{"formula": "Li3S4TiTl", "sg": "P-43m, No. 215", "case": "V_S defect, under the most favorable growth conditions for the defect", "xc": "r2SCAN+rVV10 with HSE06 band edges", "remark": "further charges may be stable", "defect formation enthalpy with the Fermi energy at midgap [eV]": 2.29}
{"formula": "CrO6SnSr2", "sg": "C2/m, No. 12", "xc": "r2SCAN+U", "∂Eg/∂p [meV/GPa]": 0.5, "calculated hydrostatic deformation potential of the gap (dE_g/dlnV) [eV]": -0.08, "calculated change in the smallest direct energy gap per unit volumetric strain [eV]": -0.08, "volume dependence of the magnetic moment, ∂ln m/∂ln V": 0.45, "K [GPa]": 174}
{"formula": "BiFr3Pt2RbSb3", "sg": "Pm, No. 6", "case": "(1 0 -1) slab", "xc": "r2SCAN+rVV10", "surface energy σ [J m⁻²]": 0.26}
{"formula": "CdSSeZn", "sg": "P3m1, No. 156", "case": "holes", "xc": "r2SCAN with spin–orbit coupling", "thermoelectric power (TEP) at 900 K with doping of 1e+18 per cubic centimetre [μV/K]": 693, "thermoelectric power (TEP) at 900 K with doping of 1e+19 per cubic centimetre [μV/K]": 495, "thermoelectric power (TEP) at 900 K with doping of 1e+20 per cubic centimetre [μV/K]": 304, "thermoelectric power (TEP) at 900 K with doping of 1e+21 per cubic centimetre [μV/K]": 144}
{"formula": "BeHgSe2", "sg": "I-42d, No. 122", "xc": "r2SCAN with spin–orbit coupling", "intrinsic Saa(900 K) [μV/K]": -500, "intrinsic Seebeck coefficient along the c axis at 900 K [μV/K]": -408}
{"formula": "CdMgS2", "sg": "P4/mmm, No. 123", "xc": "r2SCAN", "lowest ω_opt(Γ) (< 0 if imaginary) [cm-1]": 86.27}
{"formula": "FeCrB metallic glass (atomic ratio Fe:Cr:B = 56:18:26)", "xc": "r2SCAN", "remark": "a learned potential made the glass", "mass per unit volume [g/cm³]": 7.02}
{"formula": "PdPt14W", "sg": "P4/mmm, No. 123", "xc": "r2SCAN", "W 5d projected DOS at the Fermi level (states/eV per W atom)": 0.87, "Pd 4d projected DOS at the Fermi level (states/eV per Pd atom)": 1.24, "Pt 5d projected DOS at the Fermi level (states/eV per Pt atom)": 1.20}
{"formula": "tetragonal MgGeP2 (110)/cubic AlP (110)", "xc": "r2SCAN+rVV10 with HSE06 band edges", "barrier height for holes going from MgGeP2 to AlP [eV]": 0.258, "barrier height for electrons going from AlP to MgGeP2 [eV]": 0.0784}
{"formula": "BaCu2As2", "sg": "P4/nmm", "case": "+2.4% shear strain between [001] and [100]", "xc": "r2SCAN", "density of electronic states g(E) within roughly 0.2 eV on either side of the Fermi level [states/eV per atom]": 0.387, "E(ε) − E(0) [meV/atom]": 2.190, "shear stress σs [GPa]": 1.448}
{"formula": "SiTi3", "sg": "P42/n, No. 86", "xc": "r2SCAN", "pressure derivative of the highest mode frequency [cm-1/GPa]": 4.7, "mode gamma of the highest-energy phonon": 1.56, "minimum phonon Gruneisen parameter with a low-frequency cutoff of 50 cm-1": -0.1, "K0 [GPa]": 132}
{"formula": "CuGa2LaPt4", "sg": "R-3m, No. 166", "xc": "PET-OMat-S (machine-learned potential)", "E_f [eV atom⁻¹]": -0.72}
{"formula": "BFe2O12P3", "sg": "P63/m, No. 176", "xc": "r2SCAN+U", "ΔE_hull [meV/atom]": 0.0, "theoretical density [g/cm³]": 3.25, "experimental value": "density = 3.27 g/cm³ (hexagonal, calculated from X-ray cell)"}
{"formula": "BrINbS2", "sg": "P-1, No. 2", "xc": "MACE-MPA-0+D3(BJ) (machine-learned potential)", "lowest ω_opt(Γ) (< 0 if imaginary) [cm-1]": 58.29}
{"formula": "NiPd5In2", "sg": "I4mm", "xc": "r2SCAN", "shear modulus μ [GPa]": 56, "modulus of elasticity [GPa]": 151}
{"formula": "LaPd6Si6", "sg": "Ibam, No. 72", "xc": "r2SCAN", "calculated energy band gap [eV]": 0.00}